DFT results

Crystal  Symmetry  Method  Remark  Total spin moment [μB/formula unit]
CdGeO₃ ilmenite  -  r²SCANh  -  0.00
scandium platinum telluride Sc₇Pt₂Te₂  Imm2  r²SCAN+rVV10  the magnetic order is undecided  0.67
hafnium aluminum nitride Hf₄AlN₂  Cmcm  r²SCAN+rVV10  -  0.00
ScMnCo4  F-43m  r²SCAN  -  9.90
CrTi2ZrN4  P2/m  PBE  another spin order may be lower  1.42
Cd₃₁MoO₁₆Te₁₆  C2  r²SCAN  the magnetic order is undecided  1.04
Tl₂Te₂Br  Immm  r²SCAN+rVV10  -  0.00
tin fluoride SnF₃  Fm3̄m  r²SCAN  -  0.00
UCuBi2  P4/nmm  HISS  not the ground state  2.30
rhodium hydride Rh₄H₃  Pm3̄m  r²SCAN+rVV10  -  3.28
CaCu2Si2  I4/mmm  r²SCAN  -  0.00
zinc platinum rhodium oxide ZnPt₂RhO₆  Cmmm  r²SCAN  the magnetic order is undecided  0.38
gadolinium chromium beryllium boride GdCrBeB₆  Imm2  PBE  -  6.6
Mg3MnPd12  P4/mmm  r²SCAN  -  5.20
manganese chromium nitride MnCr₅N₃  Cm  r²SCAN  -  0.00
IrCoNiAl₃ intermetallic  P3m1  r²SCAN  another spin order may be lower  1.38
Mn₃FePd₂ intermetallic  P4/mmm  OFR2  another spin order may be lower  11.54
La₄OsCI₂  P3̄m1  r²SCAN  -  0.00
CaYZn₄ intermetallic  Imm2  r²SCAN  -  0.00
V2CrTe6  C2/m  HSE06  -  5.12
bismuth platinum oxide Bi₇Pt₁₀O₂₄  P1  PBEsol  -  0.00
bismuth rhodium telluride BiRh₃Te₂  Cmcm  r²SCAN+rVV10  -  0.00
barium iron oxide BaFeO₃  Pm3̄m  r²SCAN  -  3.99
iron tin telluride Fe₃SnTe₂  P6₃/mmc  LDA  another spin order may be lower  5.94